Compound  Symmetry  Case  Theory  Remark  Result
F-43m GaSb(110) on Imma Zn2SnO4(010) [spinel (110)]  -  -  r²SCAN+rVV10  -  work of separation per unit area 1.65 J m-2; minimum interfacial distance 1.86 Å; interfacial dipole 0.05 eV
tetragonal Cu2NbNi9  P4/mmm  -  DFT (r2SCAN)  metallic, and in good metals electrons carry most of the heat  bulk-to-shear modulus ratio 2.40; speed of longitudinal sound waves 5.96 km/s; shear sound velocity 3.09 km/s; average sound velocity 3.46 km/s; Debye temperature 460 K; minimum lattice thermal conductivity κ_min 1.4 W/m·K
monoclinic Fe2Li3O6Rh  C2/m  -  r²SCAN+U  -  m_e* (DOS) 29 m₀; 300 K effective density of conduction-band states N_C 3.9e+21 cm^-3; ΔE to next CB (same spin) 0.00 eV; m_h* 4.4 m₀; effective hole mass for density of states calculations 7.1 m₀; 300 K effective density of valence-band states N_V 4.8e+20 cm^-3
monoclinic MgMn3SSeTe2  Cm  on the lattice of MgCd3SeSTe2  DFT (r2SCAN)  -  maximum site-projected spin moment 4.499 μB
RbK2Pb2F7  C2/m  -  DFT (r2SCAN)  -  formation enthalpy -2.7 eV atom⁻¹
trigonal Al2TaTi3  P-3m1  -  DFT (r2SCAN)  -  calculated bandgap energy 0.0 eV
triclinic As9S2Se4  P-1  -  vdW-DF-C09  doubtful: it includes the strain energy of another functional's geometry  enthalpy of mixing ΔH_mix from the R-3m end members As3Se2 and As3S2 4.374 meV/atom
I41/amd YSi2(001) on P-4m2 AlInAs2(100) [zincblende (110)]  -  -  r²SCAN+rVV10 with HSE06 band edges  this method failed a lab check: a barrier's change between two metals on one substrate  n-type barrier height 0.894 eV; p-type barrier height 0.504 eV
orthorhombic As4Cd2Si  Pnma  -  DFT (r2SCAN)  -  elastic modulus c44 21.5 GPa; elastic modulus c55 22.9 GPa; elastic modulus c66 17.6 GPa
monoclinic La2Na3PuS6  C2/m  -  r²SCAN+rVV10  -  atomic volume 25 Å³ per atom
orthorhombic CuGaLa2  Pmmn  -  DFT (r2SCAN)  -  ρλ along the worst axis 32.9 ×10⁻¹⁶ Ω m²
La2Pd3InGe4  P-4m2  -  DFT (r2SCAN)  -  Im ε_inter at ħω = 3 eV 13; Im ε_inter at ħω = 5 eV 8.0